Computed values

Q: What does r2SCAN+D4 give for Ag4Li2Te3 (space group P3m1)?
A: The total magnetic moment is 0.00 μB per formula unit.

Q: What does WC give for FeCo2Ni5 (space group Cmmm) (remark: another spin order may be lower)?
A: The net moment per formula unit is 9.08 μB.

Q: What does r2SCAN give for SrTe (space group P63/mmc)?
A: The net moment per formula unit is 0.00 μB.

Task: estimate the LDA result for GaPtCr (space group P3m1) (remark: another spin order may be lower).
Answer: total spin moment 3.53 μB per formula unit

Q: What does r2SCAN+D4 give for HgGdCsSe3 (space group Cmcm) (remark: in its own antiferromagnetic order)?
A: The total magnetic moment is 0.00 μB per formula unit.

Q: What does r2SCAN give for MoB2P4 (space group R3m)?
A: The magnetic moment is 0.00 μB/formula unit.

Task: estimate the r2SCAN+U result for Ni5V2O12H4 (space group C2/m).
Answer: total spin moment 6.00 μB/formula unit

Q: What does PBEsol give for Hf2Co3NiSi4 (space group P-4m2) (remark: other calculations of this phase find no net moment)?
A: The total magnetic moment per formula unit is 0.54 μB.

Q: What does r2SCAN give for cristobalite-type GeO2 (space group P41212)?
A: The magnetic moment per formula unit is 0.00 μB.

Task: estimate the r2SCAN result for SrLiAsO4 (space group P61).
Answer: net magnetic moment 0.00 μB/formula unit

Q: What does r2SCAN give for LaCrTeO6 (space group P312) (remark: other calculations of this phase find no net moment)?
A: The total magnetic moment is 3.00 μB per formula unit.

Q: What does r2SCAN give for InAu7Ni (space group Cm)?
A: The total spin moment is 0.00 μB/formula unit.

Q: What does r2SCAN give for Rh4RuV3 (space group Amm2)?
A: The total magnetic moment is 0.00 μB/formula unit.

Q: What does SCAN+rVV10 give for AgTbTe2 (space group P-421m) (remark: not the ground state)?
A: The total magnetic moment per formula unit is 6.0 μB.

Task: estimate the r2SCAN+rVV10 result for FeCs2Se2 (space group Ibam).
Answer: net moment 4.0 μB/formula unit

Task: estimate the HSE06 result for Mn5Fe (space group P4/mmm) (remark: doubtful: the cells may be in different spin or electronic states, so their differences needn't come from the stated change).
Answer: magnetic moment 15.25 μB/formula unit